DFT results

Compound; Symmetry; Functional; Result
Ba8CuSi16; Pm; r2SCAN meta-GGA; "per-atom electron population of the occupied Ba(5p) states 6.0; centroid of the occupied Ba 5p PDOS (E_F = 0) -14.36 eV; per-atom electron population of the occupied Cu(3d) states 9.8; centroid of the occupied Cu 3d PDOS (E_F = 0) -4.20 eV; per-atom electron population of the occupied Si(3p) states 3.1; centroid of the occupied Si 3p PDOS (E_F = 0) -3.29 eV"
Y6AsN2S2; C2/m; r2SCAN meta-GGA; "per-atom electron population of the occupied Y(4d) states 1.8; centroid of the occupied Y 4d PDOS (E_F = 0) -2.93 eV; per-atom electron population of the occupied As(4s) states 1.5; centroid of the occupied As 4s PDOS (E_F = 0) -11.26 eV; per-atom electron population of the occupied As(4p) states 3.9; centroid of the occupied As 4p PDOS (E_F = 0) -3.02 eV"
C4H4KN3O5; No. 14; r²SCAN+rVV10; "per-atom electron population of the occupied N(2p) states 3.3; normalized first moment of the occupied N 2p projected density of states about the VBM -4.19 eV; per-atom electron population of the occupied H(1s) states 0.4; normalized first moment of the occupied H 1s projected density of states about the VBM -7.05 eV"
BaPt3Ge2; C2/m; r2SCAN meta-GGA; "per-atom electron population of the occupied Ba(5p) states 6.0; centroid of the occupied Ba 5p PDOS (E_F = 0) -13.63 eV; per-atom electron population of the occupied Pt(5d) states 9.1; centroid of the occupied Pt 5d PDOS (E_F = 0) -3.55 eV; per-atom electron population of the occupied Ge(4s) states 1.5; centroid of the occupied Ge 4s PDOS (E_F = 0) -9.34 eV"
In3AuBa2; No. 8; r2SCAN meta-GGA; "per-atom electron population of the occupied Ba(5p) states 5.9; centroid of the occupied Ba 5p PDOS (E_F = 0) -13.99 eV; per-atom electron population of the occupied Au(5d) states 9.7; centroid of the occupied Au 5d PDOS (E_F = 0) -4.27 eV; per-atom electron population of the occupied In(5s) states 1.4; centroid of the occupied In 5s PDOS (E_F = 0) -5.37 eV"
CoZnMg30O32; No. 123; r²SCAN+U; "per-atom electron population of the occupied Zn(3d) states 9.9; normalized first moment of the occupied Zn 3d projected density of states about the VBM -4.69 eV; per-atom electron population of the occupied Co(3d) states 7.2; normalized first moment of the occupied Co 3d projected density of states about the VBM -2.30 eV; per-atom electron population of the occupied O(2p) states 5.5; normalized first moment of the occupied O 2p projected density of states about the VBM -2.56 eV"
ScCs2Te3O12; No. 166; r2SCAN meta-GGA; "per-atom electron population of the occupied Te(5p) states 1.2; centroid of the occupied Te 5p PDOS (E_F = 0) -5.53 eV; per-atom electron population of the occupied O(2p) states 5.0; centroid of the occupied O 2p PDOS (E_F = 0) -2.19 eV"
Np2AgLiO2Te2; No. 115; r2SCAN meta-GGA; "per-atom electron population of the occupied Ag(4d) states 9.9; normalized first moment of the occupied Ag 4d projected density of states about the VBM -5.05 eV; per-atom electron population of the occupied Np(6d) states 1.5; normalized first moment of the occupied Np 6d projected density of states about the VBM -4.64 eV; per-atom electron population of the occupied Np(5f) states 4.2; normalized first moment of the occupied Np 5f projected density of states about the VBM -0.47 eV"
Yb2BaO4; No. 62; r2SCAN meta-GGA; "per-atom electron population of the occupied Ba(5p) states 5.8; normalized first moment of the occupied Ba 5p projected density of states about the VBM -11.51 eV; per-atom electron population of the occupied Yb(5d) states 1.2; normalized first moment of the occupied Yb 5d projected density of states about the VBM -2.97 eV; per-atom electron population of the occupied Yb(4f) states 13.1; normalized first moment of the occupied Yb 4f projected density of states about the VBM -1.61 eV"
Fe2Cu2Sr3O5S2; No. 139; r2SCAN meta-GGA; "per-atom electron population of the occupied S(3p) states 5.2; normalized first moment of the occupied S 3p projected density of states about the VBM -3.85 eV"
Ta2CrSi6; C222; r2SCAN meta-GGA; "per-atom electron population of the occupied Ta(5d) states 4.5; centroid of the occupied Ta 5d PDOS (E_F = 0) -3.19 eV; per-atom electron population of the occupied Cr(3d) states 5.4; centroid of the occupied Cr 3d PDOS (E_F = 0) -2.29 eV; per-atom electron population of the occupied Si(3p) states 2.7; centroid of the occupied Si 3p PDOS (E_F = 0) -4.81 eV"
KCeAgSe3; P21/m; r²SCAN+rVV10; "per-atom electron population of the occupied K(3p) states 6.0; normalized first moment of the occupied K 3p projected density of states about the VBM -13.68 eV; per-atom electron population of the occupied Ag(4d) states 9.8; normalized first moment of the occupied Ag 4d projected density of states about the VBM -3.91 eV; per-atom electron population of the occupied Ce(5d) states 2.2; per-atom electron population of the occupied Ce(4f) states 1.0"